Simulation summary

kamiokite (Mo₃Fe₂O₈) | the learned potential PET-OMATPES (at r2SCAN+U's structures) | ML-potential energy above hull E_hull (own composition excluded from the hull) -128 meV per atom | MLIP pressure at the DFT cell -2.9 GPa